Simulation summary

Cl1 Te2 Tl5 [I4/mcm] by r2SCAN+rVV10 -> m_h* (ab plane) 0.22 m_e, hole eff. mass (c direction) 0.26 m_e
NiAl2O4 [Imma] by r2SCAN+U -> hole effective mass along [100] 0.86 m_e, effective mass of holes in the b direction 5.9 m_e
C2H8NO2P [P21/c] by r2SCAN+rVV10 -> hole effective mass at 2 degrees from the direction perpendicular to the bc plane 1.7 m_e, effective mass of holes at 2° to the c-axis 2.6 m_e, effective mass of holes in the b direction 3.1 m_e
AcB2O4Br [P-1] by DFT (r2SCAN) -> effective hole mass at 9 degrees from the direction perpendicular to the a–c plane 0.66 m_e, hole effective mass along [100] 6.5 m_e
Ba1 F10 Zr2 [C2/c] by DFT (r2SCAN) -> effective mass of holes at 6° to the c-axis 12 m_e
C₁₁H₁₇NO [C2] by r2SCAN+rVV10 -> effective mass of holes in the b direction 8.5 m_e, hole effective mass at 14 degrees from the direction perpendicular to the bc plane 11 m_e, effective mass of holes at 14° to the c-axis 23 m_e
Cr1 La2 Sc1 Se6 [P2₁/c] by DFT (r2SCAN) -> effective hole mass along the ab-plane normal 0.24 m_e, hole effective mass along [100] 1.0 m_e, effective mass of holes in the b direction 1.3 m_e
CrTe3 [P21/c] by r2SCAN+rVV10 -> hole effective mass along [100] 0.64 m_e, effective mass of holes in the b direction 0.99 m_e, effective hole mass along the ab-plane normal 2.0 m_e
Al1 Ba2 O6 W1 [I4/mmm] by r2SCAN+U -> m_h* (ab plane) 2.4 m_e, hole eff. mass (c direction) 11 m_e
Ca1 F5 Mn1 [P2₁/c] by r2SCAN+U -> hole eff. mass (c direction) 2.7 m_e, effective mass of holes in the b direction 33 m_e
Ga2 O9 Y4 [P2₁/c] by DFT (r2SCAN) -> hole effective mass at 4 degrees from the direction perpendicular to the bc plane 0.90 m_e, effective mass of holes at 4° to the c-axis 2.9 m_e, effective mass of holes in the b direction 14 m_e
Li5 O4 Sb1 [P2₁/m] by DFT (r2SCAN) -> effective hole mass along a direction 14° from the a axis 1.0 m_e, hole effective mass at 14° from the normal to the ab plane 6.8 m_e, effective mass of holes in the b direction 6.9 m_e
Ce2 Li1 Na3 S6 [C2/m] by DFT (r2SCAN) -> hole effective mass along [100] 3.3 m_e, effective mass of holes in the b direction 3.3 m_e, effective hole mass along the ab-plane normal 5.8 m_e
Ga2 S5 Sn2 [Pna2₁] by DFT (r2SCAN) -> hole eff. mass (c direction) 0.30 m_e, hole effective mass along [100] 1.8 m_e, effective mass of holes in the b direction 2.6 m_e
Bi1 Ir1 O6 Y1 [P3̄1c] by DFT (r2SCAN) -> m_h* (ab plane) 0.59 m_e, hole eff. mass (c direction) 0.74 m_e
BaCo2V2O8 [R-3] by r2SCAN+U -> m_h* (ab plane) 3.5 m_e
Au1 In1 S2 [Ibam] by r2SCAN+rVV10 -> hole eff. mass (c direction) 0.30 m_e, effective mass of holes in the b direction 0.60 m_e, hole effective mass along [100] 1.5 m_e
Cm₂O₂S [P3̄m1] by DFT (r2SCAN) -> m_h* (ab plane) 1.3 m_e, hole eff. mass (c direction) 4.6 m_e
Ag1 As2 Br1 [P3m1] by r2SCAN+rVV10 -> m_h* (ab plane) 0.88 m_e, hole eff. mass (c direction) 0.29 m_e
Ag2 Cl7 Zn2 [C2/m] by r2SCAN+rVV10 -> hole effective mass at 19° from the normal to the ab plane 1.9 m_e, effective mass of holes in the b direction 8.1 m_e, effective hole mass along a direction 19° from the a axis 9.1 m_e
Hf1 I6 Ti1 [C2/m] by r2SCAN+U+rVV10 -> hole effective mass along [100] 4.9 m_e, effective mass of holes in the b direction 7.7 m_e
Cd1 F6 Pb1 [P3̄1c] by DFT (r2SCAN) -> m_h* (ab plane) 3.8 m_e, hole eff. mass (c direction) 2.3 m_e
Cs1 F6 Tl2 Y1 [R3̄] by DFT (r2SCAN) -> m_h* (ab plane) 3.8 m_e, hole eff. mass (c direction) 47 m_e
C₄H₁₂N₆ [P2₁/c] by r2SCAN+rVV10 -> effective mass of holes in the b direction 1.4 m_e, hole effective mass along [100] 4.8 m_e